When Ni6SiGa (P4/mmm, No. 123) is calculated with TM, the conventional cell volume (Z = 1) is 85.32 Å³.

We ran HSE12s on MnInAl2 (I4/mmm, No. 139) (remark: doubtful) and found that its conventional cell volume is 151.0 Å³ and its number of formula units Z is 2.